- CoMn (P4/mmm): DFT (r2SCAN) volume per atom 12.1 A^3/atom
- NiB4 (R-3m), biaxially strained by +1.6% in the (0001) plane: hybrid DFT (HSE06) calculated electronic band gap 0.00 eV
- GaCuSiSe4 (I-4), valence-band holes: r²SCAN + SOC Seebeck coefficient α for a doping density of 1e+18/cm³ at 300 K 624 μV K⁻¹, Seebeck coefficient α for a doping density of 1e+19/cm³ at 300 K 434 μV K⁻¹, Seebeck coefficient α for a doping density of 1e+20/cm³ at 300 K 279 μV K⁻¹, Seebeck coefficient α for a doping density of 1e+21/cm³ at 300 K 147 μV K⁻¹
- CrCuNa2F7 (Pnma): r²SCAN+U mean Bader atomic volume of sodium 8.9 Å³, mean Bader atomic volume of copper 8.6 Å³, mean Bader atomic volume of chromium 7.6 Å³, mean Bader atomic volume of fluorine 14.7 Å³
- Ta5Mo4Mn (P4/mmm): DFT (r2SCAN) unscreened free-carrier plasma energy ħω_p 6.74 eV, minimum principal-axis bare plasma energy ħω_p,min 5.86 eV, lowest plasmon energy 15.06 eV, negative of the ratio of the real to the imaginary part of the permittivity at 633 nm 0.04, solar absorptance αs (opaque) 36 %, visible light transmittance of a 10 nm film 23 %
- AlFe6Si (P4/mmm): DFT (LDA) DOS near EF (about ±0.2 eV) 0.619 states/eV per atom, spin polarisation near the Fermi level -62.33 %, max. atomic spin moment ms 2.296 Bohr magnetons
- PuKRb2Cl6 (P21/c): r²SCAN+U DOS-weighted average of E − E_VBM over occupied Pu 5f states -0.54 eV, 3p orbital population per Cl atom (occupied states) 5.6, DOS-weighted average of E − E_VBM over occupied Cl 3p states -2.63 eV
- La4COS2 (P2/m): DFT (r2SCAN) interband ε2 at 0.5 eV 24, interband ε2 at 0.75 eV 14, interband ε2 at 1 eV 6.4, interband ε2 at 1.25 eV 3.3, interband ε2 at 1.5 eV 3.0, interband ε2 at 2 eV 4.0
- IrPdCuAl (F-43m), -0.5% uniaxial strain along [110]: DFT (r2SCAN) frequency of the lowest Γ-point optical mode (negative values denote imaginary frequencies) 156.1 cm⁻¹
- In3Rh2Sc3 (P-62m): DFT (r2SCAN) volume per atom 19.7 A^3/atom
- Sb16Se3 (R-3m): r²SCAN+rVV10 elastic shear modulus 26 GPa, Young modulus 64 GPa
- Bi4GeS7 (Cm): HSE06 + SOC carrier concentration n = p in the undoped material at 300 K 3.2e+14 per cm³, carrier concentration n = p in the undoped material at 600 K 2.4e+17 per cm³, carrier concentration n = p in the undoped material at 900 K 3e+18 per cm³
- NpSc2Rb2S6 (C2/m): r²SCAN+rVV10 electron effective mass 4.40 m0
- HgSiS2F6 (P-1), (1-11) facet: DFT (r2SCAN) (remark: perhaps lowered by a distortion) surface energy 0.09 J m⁻²
- La3AlTiSe7 (P63): hybrid DFT (HSE06) calculated electronic band gap 1.31 eV
- CHLiO2 (C2/c): r²SCAN+rVV10 convex hull distance ΔE_hull 127 meV/atom, atomisation energy per atom 4.90 eV/atom, density 1.49 g/cm3
- PdRhNi (Cm): r²SCAN + SOC magnetocrystalline anisotropy K 1.92 MJ/m³, E_MCA 0.24 meV per magnetic atom, anisotropy field 7.7 T, magnetic hardness parameter 2.49, theoretical (BH)_max 77 kJ/m³, magnetic polarization J (spin only) 0.62 T
- WInBiO6 (P-31c): DFT (r2SCAN) convex hull distance ΔE_hull 86 meV/atom, atomisation energy per atom 5.17 eV/atom, density 8.16 g/cm3, DFT+SOC formation energy -1.800 eV/atom
- BaN2F (Pmmn): DFT (r2SCAN) Drude plasma energy ħΩ_p 0.44 eV, Fermi velocity vF (rms) 1.94 ×10⁵ m/s, bulk resistivity × electron mean free path 529 ×10⁻¹⁶ Ω m², lowest plasma frequency ωp 0.12 eV, largest intraband plasma frequency 0.67 eV, resistivity–mean free path product along the best axis 253 ×10⁻¹⁶ Ω m²
- Au2YBaGe2 (P-3m1): DFT (r2SCAN) interband ε2 at 0.5 eV 22, interband ε2 at 0.75 eV 18, interband ε2 at 1 eV 20, interband ε2 at 1.25 eV 23, interband ε2 at 1.5 eV 19, interband ε2 at 2 eV 19
- ScYSi (I4/mmm): DFT (r2SCAN) (remark: metallic, and in good metals electrons carry most of the heat) Pugh ratio (K/G) 1.39, longitudinal wave speed cL 6.23 km/s, transverse sound velocity 3.78 km/s, Debye velocity 4.17 km/s, θ_Debye 438 K, minimum lattice thermal conductivity κ_min 0.95 W/(m·K)
- Zn2CuSrF8 (Cmmm): DFT (r2SCAN) magnetic moment 0.08 μB/atom
- WC-type MoN (P-6m2), dilute Si solute: DFT (r2SCAN) (remark: it replaces N; with a chemical potential of -1.09 eV for the replaced atom) solution energy relative to the elemental solute 1.14 eV
- amorphous SiO2/largely crystalline HfO2 with an oxide layer whose cations are 50% Ta and 50% Tl: r²SCAN with HSE06's opening (remark: a learned potential made the glass) calculated slab energy gap (Ec − Ev) 4.460 eV